First-principles data

r2SCAN+rVV10 predicts that non-crystalline Hf-Si-O-N (cation ratio Hf:Si = 88:12, N/(N+O) = 0.5) (remark: a learned potential made the glass) has a material density of 9.51 g/cm^3.
r²SCAN predicts that Lu2AgZn (Fm-3m) has a modulus of rigidity (G) of 38 GPa and an elastic modulus of 98 GPa.